Computed values

With DFT-r2SCAN, we obtain for ScHf5N8 (C2/m) a unit cell volume of 367.6 Å³, a number of atoms in the cell of 28 and a volume per atom of 13.13 Å³.
With r2SCAN+rVV10, we obtain for monoclinic MnAu$_{2}$Ag$_{6}$ (C2/m) a unit cell volume of 302.8 Å³ and a number of formula units Z of 2.
Calculations on orthorhombic CaMgO$_{2}$ (Pmmn) with DFT-r2SCAN yield a unit cell volume (Z = 2) of 92.64 Å³.
Calculations on rhombohedral NaYF$_{2}$I$_{2}$ (R3m) with optB88-vdW yield a unit cell volume (hexagonal axes, 18 atoms) of 474.9 Å³.
Calculations on ZnSnS2 (Pbca) with DFT-r2SCAN yield a unit cell volume of 791.4 Å³ and a number of atoms in the cell of 32.
Calculations on tetragonal Y$_{4}$InZn (P4/mmm) with DFT (LDA) yield a unit cell volume (6 atoms) of 152.1 Å³ and a volume per atom of 25.36 Å³.
With DFT-PBEsol, we obtain for hexagonal CsLiMoO$_{4}$ (P6$_{3}$) a unit cell volume (Z = 2) of 266.8 Å³ and a volume per atom of 19.05 Å³.
With r2SCAN+rVV10, we obtain for orthorhombic MgCoSb$_{2}$ (Pnma) a unit cell volume (16 atoms) of 322.6 Å³.
With r2SCAN+rVV10, we obtain for Sc2ClF5 (Cmmm) a unit cell volume (Z = 4) of 652.2 Å³.
Calculations on MnAl6 (Cmcm) with PET-OMat-S (machine-learned potential) yield a unit cell volume (Z = 4) of 428.2 Å³.
Calculations on A-type La$_{2}$O$_{3}$ with DFT-PBEsol yield a unit cell volume of 79.81 Å³ and a number of formula units Z of 1.
With DFT-PBE, we obtain for monoclinic Sc$_{4}$Ga$_{3}$BN$_{8}$ (Pm) a unit cell volume of 198.5 Å³ and a number of formula units Z of 1.
With vdW-DF-C09, we obtain for In6P4SbAs (C222) a unit cell volume (Z = 2) of 670.1 Å³ and a volume per atom of 27.92 Å³.
With DFT-PBE, we obtain for rhombohedral Li$_{2}$Co$_{3}$NbO$_{8}$ (R-3m) a unit cell volume (hexagonal axes, 42 atoms) of 413.7 Å³.
With AM05, we obtain for β1-Cu$_{3}$Al (Fm-3m) a unit cell volume of 192.1 Å³ and a number of atoms in the cell of 16.
Calculations on tetragonal Hf$_{2}$Si$_{2}$SeS (P4mm) with DFT-r2SCAN yield a unit cell volume of 105.1 Å³ and a number of formula units Z of 1.